CaMgGa2 (No. 225)
functional: r²SCAN
energy above hull: 121 meV/atom
cohesive energy: 2.70 eV/atom
states at Fermi level: 0.22 per eV per atom
unenhanced Sommerfeld coefficient: 2.08 mJ/(mol K²)
density: 4.00 g/cm³